monoclinic SrYO [No. 12] by r2SCAN+rVV10 → hull distance 77 meV per atom, atomisation energy per atom 5.15 eV per atom, density 3.29 g/cm³
monoclinic Na₃LiTh₂Se₆ [No. 12] by r2SCAN+rVV10 → hull distance 9 meV per atom, atomisation energy per atom 4.57 eV per atom, density 5.35 g/cm³, heat of formation with spin-orbit effects included -1.744 eV per atom
monoclinic La₂HCl₃ [No. 12] by r2SCAN+rVV10 → hull distance 45 meV per atom, atomisation energy per atom 4.54 eV per atom, density 4.18 g/cm³
hexagonal LaHAt₂ [No. 194] by r2SCAN+rVV10 → hull distance 0.0 meV per atom, density 7.37 g/cm³, heat of formation with spin-orbit effects included -1.225 eV per atom